{"compound": "InP", "space_group": "F-43m", "system": "Ge migration by the vacancy mechanism, zinc-blende, on In's site, paired with a vacancy of In, charge -2", "method": "r²SCAN", "migration barrier (in all three dimensions) [eV]": 2.58, "top of the highest hop in which the guest moves [eV]": 2.58}
{"compound": "Ag-Ni-Ga compound AgNi2Ga", "space_group": "P4/mmm, #123", "system": "on the lattice of PdNi2Ga", "method": "PBEsol", "magnetic moment [μB per atom]": 0.0}